Task: estimate the PBEsol result for a (100) slab of Ir2CeGe2 [P4/nmm] (4.2 Å thick).
Answer: net magnetization 0.00 μB per atom

Task: estimate the rVV10 result for MnCoLi2 [P4/mmm].
Answer: atomic volume 12.7 Å^3/atom